{"formula": "K2H7P3O9", "sg": "P-1", "xc": "DFT (r2SCAN)", "average Bader volume of K [Å³]": 20.4, "average Bader volume of H [Å³]": 5.3, "average Bader volume of P [Å³]": 3.8, "average Bader volume of O [Å³]": 18.8}
{"formula": "Ba2PuO2(PO4)2", "sg": "C2/m", "xc": "r²SCAN+U", "magnitude of the Pu spin magnetic moment with spin-orbit coupling [μ_B]": 1.56, "net spin moment with SOC [μB per formula unit]": 1.92}
{"formula": "K2MnV2O7", "sg": "P-421m", "xc": "r²SCAN+U", "rigidity modulus [GPa]": 17, "Young's modulus (Y) [GPa]": 44}
{"formula": "C7H9LiO9S", "sg": "P-1", "xc": "hybrid DFT (HSE06)", "computed band gap [eV]": 4.0}
{"formula": "LaRuGe2", "sg": "R-3m", "xc": "PET-OMat-S (machine-learned potential)", "lowest ω_opt(Γ) (< 0 if imaginary) [1/cm]": 117.2}
{"formula": "K3Y3PuS8", "sg": "R-3m", "xc": "r²SCAN+rVV10", "heat of formation [eV/atom]": -2.1}
{"formula": "MgHgSe2", "sg": "Cm", "case": "Se vacancy, site 2a at 0.31 0 0.44, in the growth that favours it most", "xc": "r²SCAN+rVV10 with HSE06 band edges", "remark": "further charges may be stable", "formation energy at the VBM for charge state +2 [eV]": -0.16, "formation energy at the VBM for charge state 0 [eV]": 1.51}
{"formula": "Mn2Pd9Sb", "sg": "P4/mmm", "xc": "DFT (r2SCAN)", "saturation magnetization [T]": 0.61, "spin polarization at EF [%]": -20}
{"formula": "cubic diamond (C)", "case": "phosphorus–silicon complex (PC–SiC)", "xc": "hybrid DFT (HSE06)", "metastable (1+/0) CTL above the VBM [eV]": 4.71, "metastable (1+/0) CTL below the CBM [eV]": 0.59, "metastable (0/1−) CTL above the VBM [eV]": 4.57, "metastable (0/1−) CTL below the CBM [eV]": 0.73}
{"formula": "AgScSi2O6", "sg": "C2/c", "xc": "DFT (r2SCAN)", "√⟨u_a²⟩ of Ag at 298 K [Å]": 0.161, "rms displacement of Ag along the b axis at 298 K [Å]": 0.096, "root-mean-square displacement of silver along the c axis at 298 K [Å]": 0.120, "√⟨u_a²⟩ of Sc at 298 K [Å]": 0.068, "rms displacement of Sc along the b axis at 298 K [Å]": 0.068, "root-mean-square displacement of scandium along the c axis at 298 K [Å]": 0.070}
{"formula": "cubic LaMg(100) on top of chalcopyrite AgInTe2(001)", "xc": "r²SCAN+rVV10", "minimum atom–atom distance between film and substrate [Å]": 2.90, "potential step due to the interface dipole [eV]": -2.43}
{"formula": "Li3PdCu3", "sg": "P63/m", "xc": "DFT (r2SCAN)", "magnetic moment per atom [Bohr magnetons per atom]": 0.0}
{"formula": "cristobalite-type BPO4", "sg": "I-4", "case": "temperature: 300", "xc": "r²SCAN+rVV10", "lattice thermal conductivity κL in the c direction at 300 K from the phonon BTE with the r2SCAN functional [W/m-K]": 53.42}
{"formula": "Ag3BiSe3", "sg": "R3c", "xc": "r²SCAN shifted to the HSE06 gap with spin–orbit coupling", "computed optical absorption onset relative to Eg [eV]": 0.71, "E_onset (direct absorption, α = 10/μm) [eV]": 1.93, "direct absorption coefficient at 589 nm [per μm]": 24, "ideal solar cell efficiency for a 0.5 μm thick absorber with direct absorption only [%]": 12.7}
{"formula": "Li5CuO4", "sg": "C2/m", "case": "copper-site cadmium (CdCu), 1 of 7 replaced", "xc": "r²SCAN+D4", "total magnetic moment per cell [μ_B]": 1, "maximum local spin moment [μ_B]": 0.190}
{"formula": "Hf3Rh5/ZnS(001) interface", "xc": "DFT (r2SCAN)", "γ_int [J m⁻²]": 0.94}
{"formula": "Y2ScAu2", "sg": "P4/mbm", "xc": "DFT (r2SCAN)", "ρλ figure of merit along the worst transport axis [×10⁻¹⁶ Ω m²]": 25.5, "transport spin polarization [%]": -3}
{"formula": "LiLaRhSb", "sg": "F-43m", "xc": "PET-OMAD-S (machine-learned potential)", "lowest ω_opt(Γ) (< 0 if imaginary) [1/cm]": 68.27}
{"formula": "Sr2Zn2As3", "sg": "C2/m", "case": "(10-1) surface", "xc": "r²SCAN+rVV10", "remark": "about 0.5 eV more on a face of like energy", "semilocal electron affinity χ = E_vac − EC [eV]": 2.86, "VBM depth below vacuum (semi-local functional) [eV]": 3.21}
{"formula": "Sr2Ir3ZnGa4", "sg": "P-4m2", "xc": "DFT (r2SCAN)", "rigidity modulus [GPa]": 30.9, "Young's modulus (Y) [GPa]": 84.6, "ν": 0.37, "mass density [g/cm3]": 9.47, "bulk modulus [GPa]": 106, "universal anisotropy factor AU": 0.44}
{"formula": "cubic YSb(100) on top of hexagonal AlN(10-10)", "xc": "r²SCAN+rVV10", "remark": "this method failed a lab check: work of separation", "separation work [J m⁻²]": 1.07}
{"formula": "PrCo3P2", "sg": "Pmmn", "xc": "DFT (r2SCAN)", "avg. Bader charge (Pr) [e]": 1.51, "avg. Bader charge (Co) [e]": 0.05, "avg. Bader charge (P) [e]": -0.83}
{"formula": "YRuPdSi2", "sg": "I-4m2", "xc": "DFT (r2SCAN)", "ρλ figure of merit along the worst transport axis [×10⁻¹⁶ Ω m²]": 18.5}
{"formula": "Y3NiGa2Al3", "sg": "P-62m", "xc": "DFT (r2SCAN)", "Y-site Vzz [×10²¹ V/m²]": -4.29, "EFG asymmetry parameter η at the Y site": 0.09, "Ni-site Vzz [×10²¹ V/m²]": 2.39, "EFG asymmetry parameter η at the Ni site": 0.00, "magnitude of CQ(Ni) [MHz]": 9.37, "maximum nickel nuclear quadrupole resonance (NQR) frequency [MHz]": 4.69}
{"formula": "La2Cu2O5", "sg": "Pbam", "xc": "r²SCAN+U with the gap of HSE06, with independent particles", "film extinction coefficient at 365 nm": 0.40, "n (film, λ = 365 nm)": 3.07}
{"formula": "MnRuTe", "sg": "F-43m", "xc": "DFT (r2SCAN)", "mass density [g/cm3]": 8.36, "ΔE vs. competing phases [meV/atom]": 247, "cohesive energy per atom [eV/atom]": 4.09, "N(EF) [per eV per atom]": 0.46}
{"formula": "a-Hf16.67Si16.67O66.67", "case": "silicon-site zirconium (ZrSi)", "xc": "hybrid DFT (HSE06)", "remark": "this method missed its lab check; a learned potential made the glass", "trap level σ over sites (vertical transition +1 → 0, energies from Ev) [eV]": 0.47}
{"formula": "ordered Hf0.5Zr2.5N2", "sg": "C2/m", "xc": "DFT (r2SCAN)", "volume-specific absorption cross-section σ_abs/V of a small sphere in H₂O (400–700 nm) [μm²/μm³]": 19, "volume-specific absorption cross-section σ_abs/V of a small sphere in H₂O (700–1350 nm) [μm²/μm³]": 5.5}
{"formula": "UMnIrSn", "sg": "F-43m", "xc": "DFT (r2SCAN)", "magnetic moment per atom [Bohr magnetons per atom]": 0.5}
{"formula": "TlBiTe2", "sg": "R3m", "xc": "HSE06+D3", "heat of formation [eV/atom]": -0.3}
{"formula": "Au6In", "sg": "P4/mmm", "xc": "DFT (r2SCAN)", "R(450 nm) [%]": 49, "R(550 nm) [%]": 73, "R(633 nm) [%]": 85, "R(650 nm) [%]": 86}
{"formula": "Zn5Cu3", "sg": "P4/mmm", "xc": "DFT (PBEsol)", "V/N [Å³ per atom]": 13}